Calculated properties

| compound | space group | case | functional | remark | result |
|---|---|---|---|---|---|
| monoammine lithium borohydride | Pnma, no. 62 | N vacancy (V_N), in equilibrium with the phases into which the crystal would decompose | r²SCAN+rVV10 with HSE06 band edges | - | charge-state +1 formation energy (EF at the VB maximum) -2.09 eV; charge-state 0 formation energy (EF at the VB maximum) 2.65 eV; charge-state -1 formation energy (EF at the VB maximum) 6.69 eV |
| 2H-tungsten(IV) selenide | P6_3/mmc, no. 194 | interstitial Mo (Mo_i), in the growth that favours it most | r²SCAN+rVV10 with HSE06 band edges | further charges may be stable | charge-state -3 formation energy (EF at the VB maximum) 10.32 eV; charge-state -4 formation energy (EF at the VB maximum) 12.29 eV |
| CsErZnSe3 | Cmcm, no. 63 | Ba incorporated on the Cs sublattice (Ba_Cs), in the growth that favours it most | r²SCAN+rVV10 with HSE06 band edges | - | charge-state +1 formation energy (EF at the VB maximum) -0.99 eV; charge-state -1 formation energy (EF at the VB maximum) 4.43 eV |
| CuAu-ordered Ga2AsP | P-4m2 | P on As's site, in the growth that favours it most | r²SCAN with HSE06 band edges | - | charge-state 0 formation energy (EF at the VB maximum) -0.05 eV |
| antifluorite Mg2Sn | Fm-3m | Co on Mg's site, in the growth that favours it most | r²SCAN with HSE06 band edges | further charges may be stable | charge-state -1 formation energy (EF at the VB maximum) 1.62 eV |
| Be2GeSiAs4 | I-4 | Fe on Ge's site, in the growth that favours it most | r²SCAN with HSE06 band edges | - | charge-state +1 formation energy (EF at the VB maximum) 1.85 eV; charge-state 0 formation energy (EF at the VB maximum) 1.49 eV; charge-state -1 formation energy (EF at the VB maximum) 1.83 eV; charge-state -2 formation energy (EF at the VB maximum) 3.13 eV |
| Zr2ON2 | P1, no. 1 | C incorporated on the O sublattice (C_O), site 1a at 0.29 0.3 0.82, in the growth that favours it most | r²SCAN with HSE06 band edges | further charges may be stable | charge-state +1 formation energy (EF at the VB maximum) 2.46 eV; charge-state 0 formation energy (EF at the VB maximum) 4.23 eV; charge-state -1 formation energy (EF at the VB maximum) 5.52 eV |
| RbNa2TmF6 | R3, no. 146 | Mg incorporated on the Na sublattice (Mg_Na), site 3a at 0 0 0.22, in the growth that favours it most | r²SCAN with HSE06 band edges | further charges may be stable | charge-state +1 formation energy (EF at the VB maximum) -6.70 eV; charge-state 0 formation energy (EF at the VB maximum) 0.74 eV; charge-state -1 formation energy (EF at the VB maximum) 9.28 eV |